DFT results

According to HSE06+SOC, holes in Ba2Ca(PO4)2 (space group C2/m) (remark: The holes are so heavy that they may hop rather than move in bands, which the calculation assumes) has a 600 K Seebeck coefficient when doped to 1e+18 carriers per cubic centimeter of 807 uV/K, a 600 K Seebeck coefficient when doped to 1e+19 carriers per cubic centimeter of 608 uV/K, a 600 K Seebeck coefficient when doped to 1e+20 carriers per cubic centimeter of 410 uV/K and a 600 K Seebeck coefficient when doped to 1e+21 carriers per cubic centimeter of 213 uV/K. At the r2SCAN+SOC level, mobile electrons in trigonal PdK<sub>2</sub>F<sub>6</sub> (space group P-3m1) shows a 600 K Seebeck coefficient when doped to 1e+18 carriers per cubic centimeter of -832 uV/K, a 600 K Seebeck coefficient when doped to 1e+19 carriers per cubic centimeter of -633 uV/K, a 600 K Seebeck coefficient when doped to 1e+20 carriers per cubic centimeter of -434 uV/K and a 600 K Seebeck coefficient when doped to 1e+21 carriers per cubic centimeter of -234 uV/K.